Calculated properties

Compound  Space group  Case  Theory  Remark  Result  expt.
non-crystalline Sc$_{40}$O$_{60}$  -  H substitutional on O  DFT-HSE06  this method missed its lab check; a learned potential made the glass; only 2 of 6 sites gave a value  SD of vertical charge transition level from E$_{VBM}$ across defect sites (q: 0 → -1) 0.21 eV  -
CsLa$_2$CuS$_4$  Cmcm, no. 63  -  r²SCAN+rVV10  -  theoretical E$_g$^dir 1.23 eV  -
BaSrCu4O4  I-4m2  -  DFT-HSE06  -  theoretical bandgap energy 2.9 eV  -
InTiS$_2$  R$\bar{3}$m, no. 166  -  DFT-r2SCAN  -  formation enthalpy -1.2 eV atom⁻¹  -
Ce4RuAt5  C2/m  -  r²SCAN+rVV10  -  energy offset ΔE to the next same-spin valence band 0.17 eV  -
Ge4SiS6  Cc  -  r²SCAN+rVV10  -  slope of E$_g$ versus pressure -163 meV/GPa; theoretical volumetric deformation potential of the energy gap 2.77 eV; theoretical a$_V$ (lowest direct gap) 2.41 eV; hydrostatic bulk modulus 17.0 GPa  -
alpha-BBO  -  -  DFT-r2SCAN  -  average volume of barium atoms by Bader partitioning 25.4 Å^3; average volume of boron atoms by Bader partitioning 1.7 Å^3; average volume of oxygen atoms by Bader partitioning 17.3 Å^3  -
Ni$_2$ZnGa  P4/mmm, no. 123  -  DFT-r2SCAN  -  density of states at the Fermi level 0.50 per eV per atom  -
C12H17N3O7  P-1  -  r²SCAN+rVV10 shifted to the HSE06 gap  -  static refractive index n(0) 1.77; ε$_{inf}$ 3.14; 589 nm refractive index 1.86; birefringence Δn at long wavelengths 0.532; refractive-index anisotropy at 589 nm 0.689; Abbe number (ν$_d$) 9.1  -
Sr$_2$NiCuP$_2$(11$\bar{2}$0) surface  P$\bar{6}$m2, no. 187  9.9 Å thick layer  AM05  -  work function φ 2.8 eV  -
PrTh$_3$As$_4$  Cmmm, no. 65  -  r²SCAN+rVV10  -  degree of elongation of the equilibrium particle shape 1; equilibrium morphology flatness 1.009; surface area fraction of the dominant form on the equilibrium crystal shape 66 %; mean surface energy of the equilibrium morphology 1.01 J/m²; nanoparticle formation energy (size 5 nm) -1.406 eV atom⁻¹; sphericity of the Wulff shape 0.81  -
Pd$_5$Se$_4$(10$\bar{2}$) surface  P2$_1$/c, no. 14  -  RPBE  -  surface energy γ 0.3 J/m²  -
MgCdSi$_2$As$_4$  I$\bar{4}$, no. 82  -  DFT-r2SCAN  -  constant-volume specific heat capacity at 298 K 0.364 J/(g K)  -
Ni3PtSi4  P21/m  -  DFT-r2SCAN  -  Drude plasma energy 4.6 eV; root-mean-square Fermi velocity 0.62 ×10⁶ m/s; N(E$_F$) for both spins 0.27 per eV per atom; electron–phonon coupling constant λ 0.29; electron-phonon coupling parameter for transport 0.33; phonon energy at which the cumulative transport electron-phonon coupling reaches half its total 19 meV  -
β-silicon triboride  -  -  SCAN  -  density 2.49 g/cm3  density 2.52 g/cm³ (orthorhombic)
MgAlInHfO$_6$  R3, no. 146  -  EV93  -  harmonic average of the effective mass of holes over crystal directions 3.121 m₀  -